* lutetium tungsten oxide Lu2WO6 [P212121, orthorhombic], lutetium-site zirconium (Zr_Lu), site 4a at 0.01 0.1 0.47, in the growth that favours it most: r2SCAN with HSE06 band edges (remark: further charges may be stable) midgap formation energy -0.88 eV
* InGaMgSe4 [R3m]: SevenNet-l3i5 (machine-learned potential) mean atomic volume 27.7 Å³/atom
* C14H13BrO3 [P-1, triclinic]: r2SCAN+rVV10 Br 4p orbital occupancy per atom 4.9, band center ε_4p − E_VBM of occupied Br states -2.02 eV
* Zr4C2SbP [P-6m2, hexagonal]: DFT-r2SCAN mean atomic volume 16.9 Å³/atom
* PuHCl5 [C2/c, monoclinic]: r2SCAN+rVV10 Pu 6d orbital occupancy per atom 2.1, Pu 5f orbital occupancy per atom 5.0, band center ε_5f − E_VBM of occupied Pu states -1.07 eV, H 1s orbital occupancy per atom 0.5, band center ε_1s − E_VBM of occupied H states -5.73 eV, Cl 3p orbital occupancy per atom 5.2
* LiPt2 [Fd-3m]: DFT-r2SCAN shear modulus 74.9 GPa, E 193 GPa, Poisson's ratio ν 0.29, mass per unit volume 13.1 g/cm^3, bulk modulus −V(∂P/∂V) 150 GPa, elastic anisotropy (universal index) 0.62
* CaMnIn2Cl6 [R-3]: r2SCAN+U+rVV10 E(VB) − E(VB−1) in the spin channel of the valence-band maximum 0.00 eV
* MgAg3Zn3 intermetallic [P63/m, hexagonal]: DFT-r2SCAN mean atoms-in-molecules (AIM) basin volume for Mg 6.0 Å^3, mean atoms-in-molecules (AIM) basin volume for Ag 20.6 Å^3, mean atoms-in-molecules (AIM) basin volume for Zn 14.6 Å^3
* HfO2(001) (P42/nmc) on top of GaAs(100) (F-43m): r2SCAN+rVV10 W_sep 0.51 J/m^2, shortest interatomic distance across the interface 1.98 Å, interface dipole barrier -0.42 eV
* rock-salt RbH, missing rubidium atom (V_Rb), in equilibrium with the phases into which the crystal would decompose: r2SCAN+rVV10 with HSE06 band edges (remark: further charges may be stable) formation energy (charge +1, Fermi level at VBM) 0.07 eV, formation energy (charge -1, Fermi level at VBM) 3.91 eV
* Cu2GeS3 [Imm2, orthorhombic], copper-site magnesium (Mg_Cu), 1 in 10: DFT-PBEsol near-Fermi-level density of states (DOS, window half-width ≈ 0.4 eV) 0.139 states/eV per atom
* Ta2Nb2Ru intermetallic [I4/mmm, tetragonal], (001) facet, 16.3 Å film: HISS (remark: doubtful: it includes the strain energy of another functional's geometry) surface formation energy 3.59 J/m^2
* BiSBr [Pnma]: r2SCAN+rVV10 band center ε_4p − E_VBM of occupied Br states -1.67 eV
* scandium aluminum boride Sc2AlB2 [P-6m2, hexagonal]: DFT-r2SCAN calculated Eg 0.00 eV
* Im-3m Na(110) on Fm-3m SrF2(111): r2SCAN+rVV10 with HSE06 band edges (remark: this method failed a lab check: a barrier's change between two metals on one substrate) n-type SBH 1.36 eV, p-type SBH 7.71 eV
* TaVCS2 [Pnma, orthorhombic]: r2SCAN, from the Fermi surface average Drude plasma frequency 1.87 eV
* barium rhodium gallium arsenide BaRh2GaAs [I4mm, tetragonal]: DFT-HSE06 calculated Eg 0.00 eV
* tetragonal tungsten bronze K2LaNb5O15 [P4/mbm, tetragonal]: DFT-r2SCAN Nb 4d orbital occupancy per atom 2.5, band center ε_4d − E_VBM of occupied Nb states -3.83 eV, O 2p orbital occupancy per atom 4.9, band center ε_2p − E_VBM of occupied O states -2.32 eV
* Ti3RhAl3Sn2 intermetallic [P-62m, hexagonal]: PET-OMat-S (machine-learned potential) frequency of the lowest Γ-point optical mode (negative values denote imaginary frequencies) 94.68 1/cm
* sodium beryllium antimonide NaBeSb [P63/mmc, hexagonal], free carriers (electrons): HSE06 + SOC thermopower at 600 K for a doping level of 1e+18 cm⁻³ -674 μV K⁻¹, thermopower at 600 K for a doping level of 1e+19 cm⁻³ -476 μV K⁻¹, thermopower at 600 K for a doping level of 1e+20 cm⁻³ -282 μV K⁻¹, thermopower at 600 K for a doping level of 1e+21 cm⁻³ -120 μV K⁻¹
* CeGdO2I2 [P4mm, tetragonal]: r2SCAN+rVV10 magnitude of ms(Ce) with SOC 0.92 μ_B, magnitude of ms(Gd) with SOC 6.83 μ_B
* WO2IBr [Cc, monoclinic]: r2SCAN+rVV10 W 5d orbital occupancy per atom 3.4, band center ε_5d − E_VBM of occupied W states -4.98 eV, O 2p orbital occupancy per atom 4.7, band center ε_2p − E_VBM of occupied O states -4.72 eV, I 5p orbital occupancy per atom 5.1, band center ε_5p − E_VBM of occupied I states -1.73 eV
* SrIr2Zn2 intermetallic [I4/mmm, tetragonal]: DFT-r2SCAN maximum ρλ over the transport axes 69.1 ×10⁻¹⁶ Ω m²
* In(001) (I4/mmm) on top of Ag2ZnSiS4(010) (Pc): r2SCAN+rVV10 shortest interatomic distance across the interface 2.70 Å, interface dipole barrier -0.81 eV
* w-AlN, hydrogen-scandium pair (H_i–Sc_Al): PBE0 Eb (Sc_Al^{0} + H_i^{+} -> (Sc_Al-H_i)^{+}, positive = bound) 0.46 eV, Eb (Sc_Al^{0} + H_i^{-} -> (Sc_Al-H_i)^{-}, positive = bound) 0.52 eV
* SrRhIrGe2 [I-4m2], +1.5% biaxial strain in the (110) plane, other dimensions held: PBEsol+DMFT largest long-lived d-shell local moment in the paramagnetic state 0.000 μ_B, highest instantaneous on-site magnetic moment of the d electrons 1.156 μ_B, effective mass enhancement 1.026
* C22H16Cl4CuS18 [P-1, triclinic]: r2SCAN+rVV10 zz component of the Cu electric-field-gradient tensor in its principal axis system -6.98 ×10²¹ V/m², EFG asymmetry parameter η at the Cu site 0.05, modulus of the copper nuclear quadrupole coupling e²Qq/h 37.1 MHz, highest pure quadrupole resonance frequency of copper 18.6 MHz
* In3GaTe4 [R-3m], (11-20) surface, 6.4 Å film: DFT-r2SCAN average nearest-neighbor distance 2.846 Å, film thickness measured between the outermost atomic centers 5.295 Å, minimum interatomic distance 2.455 Å
* strontium palladium platinum oxide Sr2PdPtO6 [R-3, rhombohedral]: DFT-r2SCAN elastic stiffness constant C11 262 GPa, elastic stiffness constant C12 153 GPa, elastic stiffness constant C13 112 GPa, elastic stiffness constant C33 213 GPa, elastic stiffness constant C44 58.8 GPa, elastic stiffness constant C14 0.7 GPa
* tantalum niobium molybdenum telluride Ta2NbMoTe8 [Imm2, orthorhombic]: DFT-r2SCAN width of the spectral range with hyperbolic behavior 0.00 eV, metric chroma (C*) 1, CIELAB lightness 69, a* 0.00, b* component in CIE L*a*b* color space 1, lowest plasma energy Ep over electric-field directions 0.80 eV
* strontium iron rhenium oxide Sr2FeReO6 [C2/m, monoclinic]: r2SCAN+U zz component of the Sr electric-field-gradient tensor in its principal axis system -3.96 ×10²¹ V/m², EFG asymmetry parameter η at the Sr site 0.45, modulus of the strontium nuclear quadrupole coupling e²Qq/h 29.2 MHz, highest pure quadrupole resonance frequency of strontium 4.78 MHz, zz component of the Fe electric-field-gradient tensor in its principal axis system 13.5 ×10²¹ V/m², EFG asymmetry parameter η at the Fe site 0.07
* BaZr4(PO4)6 [R-3]: DFT-r2SCAN shear modulus 46 GPa, E 110 GPa